Computed values

At the PBE level, LaYReRu3 (space group P-3m1) shows a total spin moment of 0.00 μB per formula unit.